LiMoPO (Pmma), -1.2% biaxial strain in the (100) plane by PBEsol+DMFT => largest persistent d-electron local moment in the paramagnet 0.612 Bohr magnetons, maximum short-time (τ = 0) d-shell moment 1.837 Bohr magnetons, mass enhancement m*/m 1.567
Ni₂Co₂AsP (Imma) by PBEsol+DMFT => largest persistent d-electron local moment in the paramagnet 0.053 Bohr magnetons, maximum short-time (τ = 0) d-shell moment 1.372 Bohr magnetons, mass enhancement m*/m 1.378
CrN (I4/m), (100) surface, 11.2 Å film by PBEsol+DMFT => largest persistent d-electron local moment in the paramagnet 2.307 Bohr magnetons, maximum short-time (τ = 0) d-shell moment 2.809 Bohr magnetons
V₃C (Cmcm), niobium atom occupying a vanadium lattice site (Nb_V) (15-fold site), 1 in 18 by PBEsol+DMFT => largest persistent d-electron local moment in the paramagnet 0.123 Bohr magnetons, maximum short-time (τ = 0) d-shell moment 1.821 Bohr magnetons
FeMn2Pd2Ni3 (P2/m) by PBEsol+DMFT (remark: not the ground state) => largest persistent d-electron local moment in the paramagnet 3.809 Bohr magnetons, maximum short-time (τ = 0) d-shell moment 3.916 Bohr magnetons
RuOF (P3m1) by PBEsol+DMFT => largest persistent d-electron local moment in the paramagnet 0.934 Bohr magnetons, maximum short-time (τ = 0) d-shell moment 1.373 Bohr magnetons
FeMo₄ (I4/m) by PBEsol+DMFT => largest persistent d-electron local moment in the paramagnet 1.639 Bohr magnetons, maximum short-time (τ = 0) d-shell moment 2.268 Bohr magnetons
Mo₂VTiO₆ (R3), -2% uniaxial strain along [0001] by PBEsol+DMFT => largest persistent d-electron local moment in the paramagnet 1.546 Bohr magnetons, maximum short-time (τ = 0) d-shell moment 2.132 Bohr magnetons
SnNb₂Ti (P4₂/mmc) by PBEsol+DMFT => largest persistent d-electron local moment in the paramagnet 0.336 Bohr magnetons, maximum short-time (τ = 0) d-shell moment 1.754 Bohr magnetons, mass enhancement m*/m 1.213
AlPd₂Mn₂Ti₂Ge (P-4m2) by PBEsol+DMFT => largest persistent d-electron local moment in the paramagnet 0.608 Bohr magnetons, maximum short-time (τ = 0) d-shell moment 1.965 Bohr magnetons, mass enhancement m*/m 1.525
TiSi₂C₃ (I-4m2), -0.75% uniaxial strain along [001] by PBEsol+DMFT => largest persistent d-electron local moment in the paramagnet 0.024 Bohr magnetons, maximum short-time (τ = 0) d-shell moment 1.441 Bohr magnetons
Sn₂Co₂Ni (P-6m2) by PBEsol+DMFT (remark: not the ground state) => largest persistent d-electron local moment in the paramagnet 0.669 Bohr magnetons, maximum short-time (τ = 0) d-shell moment 1.522 Bohr magnetons, mass enhancement m*/m 2.198
TaTiZr₄N₆ (Amm2) by PBEsol+DMFT => largest persistent d-electron local moment in the paramagnet 0.059 Bohr magnetons, maximum short-time (τ = 0) d-shell moment 1.417 Bohr magnetons, mass enhancement m*/m 1.036
Mo₂ZrSe₄Te₂ (P3m1) by PBEsol+DMFT => largest persistent d-electron local moment in the paramagnet 0.392 Bohr magnetons, maximum short-time (τ = 0) d-shell moment 1.911 Bohr magnetons, mass enhancement m*/m 1.134
Cu₄Ni₅Co (P4/mmm), zinc atom occupying a copper lattice site (ZnCu) (site 2 of 2), 25% Zn by PBEsol+DMFT => largest persistent d-electron local moment in the paramagnet 1.081 Bohr magnetons, maximum short-time (τ = 0) d-shell moment 1.665 Bohr magnetons
PtMn₄TaC₂ (Immm) by PBEsol+DMFT => largest persistent d-electron local moment in the paramagnet 0.569 Bohr magnetons, maximum short-time (τ = 0) d-shell moment 2.030 Bohr magnetons, mass enhancement m*/m 1.614
NiLaN₂ (P4/mmm) by PBEsol+DMFT => largest persistent d-electron local moment in the paramagnet 0.049 Bohr magnetons, maximum short-time (τ = 0) d-shell moment 0.967 Bohr magnetons, mass enhancement m*/m 1.069
nickel disulfide (P6₃mc), -2.4% uniaxial strain along [11-20] by PBEsol+DMFT => largest persistent d-electron local moment in the paramagnet 0.059 Bohr magnetons, maximum short-time (τ = 0) d-shell moment 1.111 Bohr magnetons, mass enhancement m*/m 1.104
CoRuO₃ (R-3) by PBEsol+DMFT => largest persistent d-electron local moment in the paramagnet 0.523 Bohr magnetons, maximum short-time (τ = 0) d-shell moment 1.499 Bohr magnetons, mass enhancement m*/m 1.710
Nb₅Ta₃N₆ (Amm2) by PBEsol+DMFT => largest persistent d-electron local moment in the paramagnet 0.073 Bohr magnetons, maximum short-time (τ = 0) d-shell moment 1.638 Bohr magnetons, mass enhancement m*/m 1.061
V₄W (I4/m) by PBEsol+DMFT => largest persistent d-electron local moment in the paramagnet 0.279 Bohr magnetons, maximum short-time (τ = 0) d-shell moment 1.889 Bohr magnetons, mass enhancement m*/m 1.285
D03-ordered triiron aluminide, zirconium atom occupying an aluminum lattice site (ZrAl), 1 in 8 by PBEsol+DMFT => largest persistent d-electron local moment in the paramagnet 2.346 Bohr magnetons, maximum short-time (τ = 0) d-shell moment 2.632 Bohr magnetons
GaRuMg₂ (P6₃/mmc) by PBEsol+DMFT => largest persistent d-electron local moment in the paramagnet 0.075 Bohr magnetons, maximum short-time (τ = 0) d-shell moment 1.335 Bohr magnetons, mass enhancement m*/m 1.098
Ti4CoPd (P4/mmm), neutral Co vacancy, 24-atom cell by PBEsol+DMFT => largest persistent d-electron local moment in the paramagnet 0.377 Bohr magnetons, maximum short-time (τ = 0) d-shell moment 1.671 Bohr magnetons
NiYAs (P6₃/mmc) by PBEsol+DMFT => largest persistent d-electron local moment in the paramagnet 0.000 Bohr magnetons, maximum short-time (τ = 0) d-shell moment 0.966 Bohr magnetons, mass enhancement m*/m 1.083
AuCuAgBr₄ (I-4) by PBEsol+DMFT => largest persistent d-electron local moment in the paramagnet 0.004 Bohr magnetons, maximum short-time (τ = 0) d-shell moment 0.162 Bohr magnetons, mass enhancement m*/m 1.000
O1-lithium titanium disulfide by PBEsol+DMFT => largest persistent d-electron local moment in the paramagnet 0.299 Bohr magnetons, maximum short-time (τ = 0) d-shell moment 1.539 Bohr magnetons, mass enhancement m*/m 1.336
Co₅FeGe₃ (P6₃/mcm), neutral germanium antisite on the iron site (GeFe), 36-atom cell by PBEsol+DMFT => largest persistent d-electron local moment in the paramagnet 2.371 Bohr magnetons, maximum short-time (τ = 0) d-shell moment 2.603 Bohr magnetons
WNi7 (P-6m2) by PBEsol+DMFT => largest persistent d-electron local moment in the paramagnet 0.300 Bohr magnetons, maximum short-time (τ = 0) d-shell moment 1.045 Bohr magnetons, mass enhancement m*/m 1.648
L12 Ni₃Ge by PBEsol+DMFT => largest persistent d-electron local moment in the paramagnet 0.079 Bohr magnetons, maximum short-time (τ = 0) d-shell moment 1.004 Bohr magnetons, mass enhancement m*/m 1.555
SnNbZr (I4/mmm), +1% biaxial strain in the (110) plane by PBEsol+DMFT => largest persistent d-electron local moment in the paramagnet 0.108 Bohr magnetons, maximum short-time (τ = 0) d-shell moment 1.731 Bohr magnetons, mass enhancement m*/m 1.063
NbCoMnSi₂ (I-4m2) by PBEsol+DMFT (remark: not the ground state) => largest persistent d-electron local moment in the paramagnet 1.813 Bohr magnetons, maximum short-time (τ = 0) d-shell moment 2.435 Bohr magnetons